Ge₂₅.₂Si₃.₈Zn₃.₄Ti₂.₁O₆₅.₅ glass
functional: r²SCAN+rVV10
remark: a learned potential made the glass
ρ: 3.738 g/cm^3
E-modulus: 51.679 GPa
average coordination number of the cations: 4.121
average bond length: 1.769 Å
formation energy E_f: -1.933 eV per atom

SbNiF6 (R-3), at 3 GPa
functional: DFT (r2SCAN)
volume change: -10.05 %

K₂Cd(N₃)₄ (C2/m), n-type carriers
functional: r²SCAN+SOC
maximum power factor divided by relaxation time at 300 K: 8.5 ×10¹⁰ W/(m K² s)
maximum power factor divided by relaxation time at 600 K: 12 ×10¹⁰ W/(m K² s)
maximum power factor divided by relaxation time at 900 K: 13 ×10¹⁰ W/(m K² s)

YCuAu (Cmcm)
functional: DFT (r2SCAN)
density of states at the Fermi level: 0.44 per eV per atom

BaMgBiF (P4/nmm)
functional: r²SCAN+SOC
remark: The undoped crystal's own electrons and holes change the coefficient by 10 μV/K or more up to 10¹⁸ per cm³ at 900 K, and the second set's often at heavier doping and lower temperature too. Those values hang on the gap, and on giving electrons and holes the same relaxation time. r2SCAN usually makes a gap too narrow. HSE06 gives these bands a gap of 0.90 eV
intrinsic thermopower at 600 K with a scattering rate proportional to the density of states: -342 μV K⁻¹
intrinsic thermopower at 900 K with a scattering rate proportional to the density of states: -216 μV K⁻¹

K₂Li(SCN)₃ (Pna2₁)
functional: hybrid DFT (HSE06)
computed band gap: 5.7 eV

Li4RuH6 (R-3c)
functional: DFT (r2SCAN)
modulus of rigidity: 27.0 GPa
E-modulus: 61.8 GPa
Poisson's ratio: 0.14
mass density: 2.39 g/cm^3
K: 29.0 GPa
universal anisotropy: 0.90

Li2MgCoN2 (R3m)
functional: r²SCAN+rVV10
remark: not the ground state
largest atomic spin magnetic moment: 2.385 Bohr magnetons

SrPd2Si (Cmcm)
functional: DFT (r2SCAN)
mean Sr Bader volume: 19.8 Å3
mean Pd Bader volume: 23.6 Å3
mean Si Bader volume: 15.9 Å3

RaAlO₆I (P312)
functional: DFT (LDA)
elastic modulus C13: 59.28 GPa
elastic modulus C33: 143.5 GPa
elastic modulus C44: 43.01 GPa
ν_VRH: 0.301
polycrystalline longitudinal elastic wave velocity v_l: 5.307 km/s
transverse elastic wave velocity in the polycrystal: 2.831 km/s

Ta₅Nb₆Pt (Immm)
functional: DFT (r2SCAN)
total DOS at the Fermi energy calculated with SOC: 0.92 per eV per atom
cohesive energy including spin-orbit coupling: 6.88 eV per atom

KBa2Cr2F11 (I4/mmm)
functional: r²SCAN+U
Weiss temperature: -51 K